According to DFT-HSE06, PbSb2SnO6 (R3, no. 146) has a unit cell volume (hexagonal axes, 30 atoms) of 572.2 Å³.

According to DFT-PBEsol, CuNi2Ta (Pmmm, no. 47) has a unit-cell volume of 49.44 Å³, a number of atoms in the cell of 4 and a volume per atom of 12.36 Å³.

At the DFT-PBEsol level, Rh3W (P6_3/mmc, no. 194) shows a cell volume V of 110.9 Å³ and a number of atoms in the cell of 8.

At the DFT-r2SCAN level, GaIr3 (Pm-3m, no. 221) shows a cell volume (4 atoms) of 56.92 Å³.